We ran r2SCAN+rVV10 on CdIBr in #12 and found that its unit-cell volume (Z = 4) is 426.7 Å³. We ran r2SCAN on Y₆HfS₈ in #225 and found that its conventional cell volume is 1314 Å³, its number of formula units Z is 4 and its volume per atom is 21.90 Å³.